Calculated properties

Task: estimate the r²SCAN result for ordered CaSe0.5S0.5 in No. 123.
Answer: C11 106 GPa, C12 40.6 GPa, C13 21.7 GPa, C33 126 GPa, C44 32.6 GPa and C66 51.8 GPa

Q: What does r²SCAN give for RbNi(CN)2Cl in No. 139?
A: The distance to the convex hull is 178 meV/atom, the atomisation energy per atom is 4.96 eV/atom and the crystallographic density Dx is 2.82 g/cm^3.